The (0001) surface of rhombohedral HgNiMn2O6 (R-3) was studied in r²SCAN+U, where its surface ionization energy equals 5.74 eV.
The (0001) surface of rhombohedral Na4CdP2 (R-3m) (Na-terminated, with P beneath, from the bulk band edges) was studied in r²SCAN+rVV10, where its surface ionization energy equals 3.37 eV.
The (100) surface of orthorhombic NiFeO(PO4) (Pnma) (O-terminated, with FeO2P beneath, from the bulk band edges) was studied in r²SCAN+U, where its surface ionization energy equals 8.44 eV.
The (010) surface of triclinic ZnP4O11 (P-1) (terminated by a half layer of O, with O, a half layer of O and P2O2 beneath, from the bulk band edges) was studied in r2SCAN meta-GGA, where its surface ionization energy equals 9.84 eV.
The (001) surface of tetragonal Ba10CuB5N12 (I-42m) was studied in r2SCAN meta-GGA, where its surface ionization energy equals 1.00 eV.
Experiment gives the (0001) surface of WSe2 (P63/mmc) a surface ionisation energy of 5.3 eV ((0001) face, photoemission). Within r²SCAN+rVV10, the (0001) surface of 2H-WSe2 (P63/mmc) is found to have a surface ionization energy of 5.22 eV.
The (100) surface of Ca2ZrS4 (Pbam) (ending in S over S and Ca, from the bulk band edges) was studied in r2SCAN meta-GGA, where its surface ionization energy equals 5.74 eV.
The (11-20) surface of rhombohedral CoGaCr2O6 (R3) (O-terminated, with 2 O beneath, from the bulk band edges) was studied in HSE06 hybrid DFT, where its surface ionization energy equals 7.40 eV.
Within r2SCAN meta-GGA, the (110) surface of Ru2Ge3 (Pbcn) (ending in Ge over Ge and Ge, from the bulk band edges) is found to have a surface ionization energy of 4.52 eV.
The (010) surface of Ba3As14 (P21/c) (ending in half a plane of BaAs2 over As, As, As, Ba, As, 2 As, 2 As, As, Ba, As, As, As and BaAs2, from the bulk band edges) was studied in r²SCAN+rVV10, where its surface ionization energy equals 3.90 eV.
The (01-12) surface of rhombohedral MnSnF6 (R-3) was studied in r2SCAN meta-GGA, where its surface ionization energy equals 7.25 eV.
Within r²SCAN+rVV10, the (10-2) surface of SbAs3Se6 (P21/m) (ending in Se over Sb, from the bulk band edges) is found to have a surface ionization energy of 5.11 eV.
Within r2SCAN meta-GGA, the (210) surface of α-BaCu2S2 (Cu-terminated, with Cu and Ba beneath, from the bulk band edges) is found to have a surface ionization energy of 3.69 eV.
The (001) surface of orthorhombic K2ZrSi3O9·H2O (P212121) (H-terminated, with H, O, a half layer of O, Si, a half layer of O, KO and KO beneath, from the bulk band edges) was studied in r2SCAN meta-GGA, where its surface ionization energy equals 8.32 eV.
Within r2SCAN meta-GGA, the (11-20) surface of Sc2Al4WO12 (R-3) is found to have a surface ionization energy of 7.11 eV.
The (110) surface of monoclinic PdP2 (C2/c) (Pd-terminated, with P beneath, from the bulk band edges) was studied in r2SCAN meta-GGA, where its surface ionization energy equals 4.57 eV.
Within r2SCAN meta-GGA, the (110) surface of pyrite PtN2 (N-terminated, with Pt (out of Pt2N2) and N beneath, from the bulk band edges) is found to have a surface ionization energy of 5.32 eV.
Within HSE06 hybrid DFT, the (100) surface of tetragonal Sr2Zn3As2O2 (I4/mmm) (thickness t = 4.1 Å) is found to have a surface ionization energy of 3.58 eV.
The (001) surface of bridgmanite (MgSiO3) (terminated by 2 O, with O beneath, from the bulk band edges) was studied in r2SCAN meta-GGA, where its surface ionization energy equals 7.50 eV.
Within PBEsol+D3(BJ), the (100) surface of tetragonal CsAgBr2 (P4/nmm) (thickness t = 10.4 Å) is found to have a surface ionization energy of 5.37 eV.
The (1-10) surface of BaMoO3F2 (P-1) was studied in r2SCAN meta-GGA, where its surface ionization energy equals 7.63 eV.
Within HSE06 hybrid DFT, the (001) surface of monoclinic C12H10O2PbS2 (P21/c) (H-terminated, with H (out of HO), a half layer of H2C4, O (out of HO), C and C beneath, from the bulk band edges) is found to have a surface ionization energy of 5.10 eV.
Within r2SCAN meta-GGA, the (010) surface of orthorhombic ZnInAsTe (Pmn21) is found to have a surface ionization energy of 5.20 eV.
Within r²SCAN+U, the (001) surface of triclinic CaZnFe(AsO4)2(O2) (P-1) (terminated by a half layer of CaO2, with As beneath, from the bulk band edges) is found to have a surface ionization energy of 6.60 eV.
The (20-1) surface of Mg3Nb2O8 (C2/m) (ending in Mg2O2 over O, from the bulk band edges) was studied in HSE06 hybrid DFT, where its surface ionization energy equals 7.07 eV.
The (100) surface of orthorhombic In2STe2 (Imm2) (thickness t = 8.7 Å) was studied in r2SCAN meta-GGA, where its surface ionization energy equals 5.73 eV.
Within HSEsol, the (10-11) surface of rhombohedral MgAgCl3 (R-3) (thickness t = 10.7 Å) is found to have a surface ionization energy of 8.01 eV.
The (100) surface of orthorhombic Zn5Se4S (Imm2) was studied in r²SCAN+rVV10, where its surface ionization energy equals 6.02 eV.
Within HSE06 hybrid DFT, the (100) surface of Cd2ZnO3 (Imm2) (ending in Cd2ZnO3 over Cd2ZnO3, from the bulk band edges) is found to have a surface ionization energy of 6.47 eV.
Within vdW-DF-cx, an ultrathin sheet of trigonal InSbSe3 (P3m1) (N = 3 layers) (remark: doubtful) is found to have a surface ionization energy of 4.72 eV.
Within HSE06 hybrid DFT, the (0001) surface of β-TeO3 (terminated by a half layer of O, with Te beneath, from the bulk band edges) is found to have a surface ionization energy of 10.07 eV.
Within r2SCAN meta-GGA, the (100) surface of tetragonal BeSe (P42/mnm) (Be-terminated, with Se beneath, from the bulk band edges) is found to have a surface ionization energy of 6.24 eV.